{"formula": "FrCdI2Cl", "sg": "P4/mmm", "xc": "r²SCAN", "volume of the conventional unit cell [Å³]": 192.3, "number of atoms in the cell": 5}
{"formula": "Pt2Te3", "sg": "#166", "xc": "optB86b-vdW", "unit cell volume (hexagonal axes, Z = 6) [Å³]": 779.1, "volume per atom [Å³]": 25.97}
{"formula": "Ga2In3AlTe4S4", "sg": "#6", "xc": "GGA-PBE", "conventional cell volume [Å³]": 389.5, "number of formula units Z": 1}
{"formula": "Pb3O2(TeO3)", "sg": "Cmc21", "xc": "r2SCAN+rVV10", "volume of the unit cell [Å³]": 676.4, "number of atoms in the cell": 36}